Calculated properties

At the GGA-PBEsol level, Sc2Hf2O7 (C2/m, #12) shows a lowest optical-branch frequency at the BZ center (negative for an imaginary mode) of 33.63 cm^-1, an average electronic part of the relative permittivity of 4.042 and an orientationally averaged refractive index in the long-wavelength limit of 2.010. At the MACE-MPA-0 (machine-learned potential) level, L12 Fe3Ga shows a lowest optical-branch frequency at the BZ center (negative for an imaginary mode) of 158.7 cm^-1.